Computed values

Q: What does DFT-HSE06 give for tetragonal Tl9SmTe6 (No. 87) (remark: 4f levels left out)?
A: The theoretical band gap is 0.73 eV.

Q: What does DFT-HSE06 give for monoclinic Rb3Ba2USe6 (No. 12)?
A: The theoretical band gap is 2.20 eV.

Task: estimate the DFT-HSE06 result for orthorhombic Au8Zn2Si (No. 71).
Answer: theoretical band gap 0.00 eV

Q: What does DD-r²SCANH with spin-orbit coupling give for zinc blende MgSe?
A: The theoretical band gap is 4.48 eV.
In the lab, it shows a band gap of 4.05 eV (zinc blende, 300 K).